Simulation summary

compound; symmetry; functional; remark; heat of formation [eV atom⁻¹]
PtGe3; Cmcm, No. 63; DFT-r2SCAN; -; 0.1
TiMo4; R-3m, No. 166; DFT-r2SCAN; -; -0.1
Ni3In2Au; P6/mmm, No. 191; DFT-HSE06; doubtful: it includes the strain energy of another functional's geometry; 0.0
Nb4VRu5; P4/mmm, No. 123; SevenNet-l3i5 (machine-learned potential); -; -0.2
L21 ZrPd2In; -; DFT-HSE06; -; -0.9
Ta3Ag2N; P4132, No. 213; DFT-r2SCAN; -; -0.3
NaAgFe2S4; P21, No. 4; DFT-r2SCAN; -; -0.7
Re4FeAlB2; P-6m2; DFT-r2SCAN; -; 0.0
CaTlInPbBr6; R3, No. 146; mBEEF; -; -1.4
Ru2RhPt6; C2/m; DFT-r2SCAN; -; 0.0
ScZrZn4; Immm, No. 71; DFT-r2SCAN; -; -0.4
CsPuS2; R-3m, No. 166; r²SCAN+rVV10; -; -2.0
C18H16N4O2S; P1, No. 1; r²SCAN+rVV10; -; -0.1
Fe8Ti3O18; C2/m, No. 12; DFT-HSE06; -; -2.2
SrHfRh; P4/nmm; DFT-r2SCAN; -; -0.5
Hf3V4P4; Immm, No. 71; DFT-r2SCAN; -; -1.1
C2H3InO5; I-42d; r²SCAN+rVV10; -; -1.2
Na2LiWO3Cl3; R3; DFT-r2SCAN; -; -2.0
Y2HfCo; Pnma; DFT-r2SCAN; -; 0.0
SnSi7C3Ge5; R3m, No. 160; DFT (LDA); doubtful: it includes the strain energy of another functional's geometry; 0.4
TiNb5C3; R3; DFT-r2SCAN; -; -0.6
CdMnCl6; R-3m, No. 166; r²SCAN+U+rVV10; -; -1.0
AgZn4Ga2; P1; DFT-r2SCAN; -; 0.1
TiPt2S4Te2; C2/m, No. 12; r²SCAN+D3(BJ); -; -0.6
InGaSb2; I-42d, No. 122; r²SCAN+rVV10; -; -0.2
Zr2Ta2NbFe; C2/m, No. 12; MACE-MPA-0 (machine-learned potential); -; 0.0
LiCuAl2Se2S2; C2, No. 5; DFT-PBEsol; -; -0.9
PbSiCSn; R3m, No. 160; DFT-PBEsol; -; 0.6
Y5Ni2Te2; Cmcm, No. 63; DFT-r2SCAN; -; -0.9
Zr2Ni4InAl; P-3m1, No. 164; DFT-r2SCAN; -; -0.5
Ni5Pb; Cmmm, No. 65; SevenNet-l3i5 (machine-learned potential); -; 0.1
Zr2ZnAl; I4/mmm, No. 139; DFT-r2SCAN; -; -0.4